Simulation summary

| compound | method | remark | result |
|---|---|---|---|
| PdSe2 (001)/hexagonal MoTe2 (0001) heterointerface | r2SCAN+rVV10 with HSE06 band edges | - | E_v(PdSe2) - E_v(MoTe2) 0.111 eV |
| GaP (110)/CuCl (110) heterointerface | r2SCAN+rVV10 with dielectric-dependent hybrid r2SCAN band edges | not checked against measurements | E_v(GaP) - E_v(CuCl) 0.58 eV; E_c(GaP) - E_c(CuCl) -0.16 eV |
| R-3 NaBiO3(0001) on F-43m CdTe(111)B | r2SCAN+rVV10 with HSE06 band edges | - | E_v(NaBiO3) - E_v(CdTe) -3.15 eV; E_c(NaBiO3) - E_c(CdTe) -1.80 eV |
| ZnTe (111)A/Bi2Te2Se (0001) heterointerface, lattice match 2 | r2SCAN+rVV10 with HSE06 band edges | - | E_v(ZnTe) - E_v(Bi2Te2Se) 0.855 eV; E_c(ZnTe) - E_c(Bi2Te2Se) 2.59 eV |
| BeSe (110)/MoO3 (100) heterointerface | r2SCAN+rVV10 with HSE06 band edges | - | E_v(BeSe) - E_v(MoO3) 2.69 eV; E_c(BeSe) - E_c(MoO3) 2.82 eV |
| GaSb (100)/Cu2HgSiTe4 (001) heterointerface | r2SCAN+rVV10 with HSE06 band edges | - | E_v(GaSb) - E_v(Cu2HgSiTe4) 1.00 eV; E_c(GaSb) - E_c(Cu2HgSiTe4) 0.92 eV |
| cubic CuI (100)/RuP2 (101) heterointerface | r2SCAN+rVV10 with HSE06 band edges | - | E_v(CuI) - E_v(RuP2) -0.254 eV; E_c(CuI) - E_c(RuP2) 1.26 eV |
| Ba3P14 (011)/AlInN2 (110) [wurtzite (10-10)] heterointerface | r2SCAN+rVV10 with HSE06 band edges | - | E_v(Ba3P14) - E_v(AlInN2) 1.51 eV; E_c(Ba3P14) - E_c(AlInN2) 1.43 eV |
| RuSb2 (110)/WSe2 (0001) heterointerface, lattice match 2 | r2SCAN+rVV10 with HSE06 band edges | - | E_v(RuSb2) - E_v(WSe2) 0.239 eV; E_c(RuSb2) - E_c(WSe2) -0.655 eV |
| P42/nmc HfO2(001) on I41/a CaZnF4(001) | r2SCAN+rVV10 with HSE06 band edges | - | E_v(HfO2) - E_v(CaZnF4) 1.63 eV; E_c(HfO2) - E_c(CaZnF4) 0.11 eV |
| AlSb (100)/ZnAl2Te4 (100) heterointerface | r2SCAN+rVV10 with HSE06 band edges | - | E_v(AlSb) - E_v(ZnAl2Te4) 0.48 eV; E_c(AlSb) - E_c(ZnAl2Te4) -0.17 eV |
| Cu2GeS3 (010)/Lu2SiO5 (20-1) heterointerface | r2SCAN+rVV10 with HSE06 band edges | - | E_v(Cu2GeS3) - E_v(Lu2SiO5) 3.44 eV; E_c(Cu2GeS3) - E_c(Lu2SiO5) -1.85 eV |
| P-4m2 InGaSb2(100) [zincblende (110)] on I-42d AgAlTe2(110), fit 4 | r2SCAN+rVV10 with HSE06 band edges | this method missed its lab check | E_v(InGaSb2) - E_v(AgAlTe2) 0.97 eV; E_c(InGaSb2) - E_c(AgAlTe2) -0.88 eV |
| HgCdTe2 (100) [zincblende (110)]/ZnSnSb2 (110) heterointerface, lattice match 2 | HSE06 hybrid DFT | not checked against measurements | E_v(HgCdTe2) - E_v(ZnSnSb2) -0.59 eV; E_c(HgCdTe2) - E_c(ZnSnSb2) -0.50 eV |
| InGaSb2 (100) [zincblende (110)]/rhombohedral BaTiO3 (11-20) heterointerface | r2SCAN+rVV10 with HSE06 band edges | - | E_v(InGaSb2) - E_v(BaTiO3) 3.05 eV; E_c(InGaSb2) - E_c(BaTiO3) -0.505 eV |
| MgS (100)/Y2O3 (110) heterointerface | r2SCAN+rVV10 with HSE06 band edges | - | E_v(MgS) - E_v(Y2O3) 1.25 eV; E_c(MgS) - E_c(Y2O3) -0.592 eV |
| LaSeF (10-12)/Bi2Al4O9 (100) heterointerface | r2SCAN+rVV10 with HSE06 band edges | - | E_v(LaSeF) - E_v(Bi2Al4O9) 1.42 eV; E_c(LaSeF) - E_c(Bi2Al4O9) 0.01 eV |
| F-43m CuBr(110) on F-43m ZnSe(110) | r2SCAN+rVV10 | not checked against measurements | E_v(CuBr) - E_v(ZnSe) 1.01 eV; E_c(CuBr) - E_c(ZnSe) 0.10 eV |
| Fd-3m Lu2Sn2O7(110) on Pnma GdGaO3(100) | r2SCAN+rVV10 with HSE06 band edges | 4f levels left out | E_v(Lu2Sn2O7) - E_v(GdGaO3) 0.37 eV; E_c(Lu2Sn2O7) - E_c(GdGaO3) -1.00 eV |
| AlF3 (10-11)/hexagonal BN (0001) heterointerface | r2SCAN+rVV10 with HSE06 band edges | - | E_v(AlF3) - E_v(BN) -7.31 eV; E_c(AlF3) - E_c(BN) -2.08 eV |
| P-43m Cu3NbS4(110) on F-43m ZnTe(110) | r2SCAN+rVV10 with HSE06 band edges | - | E_v(Cu3NbS4) - E_v(ZnTe) -0.938 eV; E_c(Cu3NbS4) - E_c(ZnTe) -0.393 eV |
| InGaO3 (0001)/BaAl2Te4 (100) heterointerface | r2SCAN+rVV10 with HSE06 band edges | - | E_v(InGaO3) - E_v(BaAl2Te4) -2.75 eV; E_c(InGaO3) - E_c(BaAl2Te4) -1.46 eV |
| AlInN2 (100) [wurtzite (11-20)]/Ba3Nb2O8 (0001) heterointerface | r2SCAN+rVV10 with HSE06 band edges | - | E_v(AlInN2) - E_v(Ba3Nb2O8) 2.61 eV; E_c(AlInN2) - E_c(Ba3Nb2O8) -1.06 eV |
| Sr3V2O8 (01-12)/MgS (100) heterointerface | r2SCAN+rVV10 with HSE06 band edges | - | E_v(Sr3V2O8) - E_v(MgS) -2.65 eV; E_c(Sr3V2O8) - E_c(MgS) -1.25 eV |
| MgSc2S4 (110)/GaSb (110) heterointerface | r2SCAN+rVV10 with HSE06 band edges | - | E_v(MgSc2S4) - E_v(GaSb) -2.53 eV; E_c(MgSc2S4) - E_c(GaSb) -0.537 eV |
| RbHgF3 (110)/GaAs (110) heterointerface | r2SCAN+rVV10 with HSE06 band edges | - | E_v(RbHgF3) - E_v(GaAs) -2.07 eV; E_c(RbHgF3) - E_c(GaAs) -1.15 eV |
| ScTaO4 (010)/AgTaF6 (001) heterointerface | r2SCAN+rVV10 with HSE06 band edges | - | E_v(ScTaO4) - E_v(AgTaF6) 0.813 eV; E_c(ScTaO4) - E_c(AgTaF6) 1.41 eV |
| ZnSnSb2 (110)/BaSb2O6 (10-11) heterointerface | r2SCAN+rVV10 with HSE06 band edges | - | E_v(ZnSnSb2) - E_v(BaSb2O6) 3.23 eV; E_c(ZnSnSb2) - E_c(BaSb2O6) -1.28 eV |
| P-6m2 InSe(0001) on I4/mmm Dy2O2Te(102) | r2SCAN+rVV10 with HSE06 band edges | 4f levels left out | E_v(InSe) - E_v(Dy2O2Te) -1.19 eV; E_c(InSe) - E_c(Dy2O2Te) -1.75 eV |
| GeSe (100)/trigonal Pr2O3 (0001) heterointerface, lattice match 2 | r2SCAN+rVV10 with HSE06 band edges | 4f levels left out | E_v(GeSe) - E_v(Pr2O3) 2.34 eV; E_c(GeSe) - E_c(Pr2O3) -1.53 eV |
| La2SiO5 (10-1)/LaN (100) heterointerface | r2SCAN+rVV10 with HSE06 band edges | - | E_v(La2SiO5) - E_v(LaN) -3.09 eV; E_c(La2SiO5) - E_c(LaN) 2.51 eV |
| AlAs (110)/AlGaAs2 (112) [zincblende (110)] heterointerface, lattice match 2 | HSE06 hybrid DFT | not checked against measurements | E_v(AlAs) - E_v(AlGaAs2) -0.28 eV; E_c(AlAs) - E_c(AlGaAs2) -0.07 eV |